Computed values

Compound  Symmetry  Method  Result
tetragonal As₂CdK₂Mg  P-4m2, no. 115  BEEF-vdW  volume of the conventional unit cell (6 atoms) 170.9 Å³
tetragonal CsK₂O₄Os  I-4m2, no. 119  PBEsol  unit cell volume (16 atoms) 311.0 Å³
cubic CO₃Pb  P2₁3, no. 198  r2SCAN  conventional cell volume 284.0 Å³; number of atoms in the cell 20; volume per atom 14.20 Å³
Ru2CoPtSi8  P4mm  MACE-MPA-0 (machine-learned potential)  cell volume V 177.4 Å³; number of formula units Z 1; volume per atom 14.78 Å³